Q: What does LAK give for ZnCdAs₂O₇ in P1, no. 1 (remark: doubtful: it includes the strain energy of another functional's geometry)?
A: The E_mix (ref. Zn₂As₂O₇ and Cd₂As₂O₇, both P-1) is -2.360 meV atom⁻¹.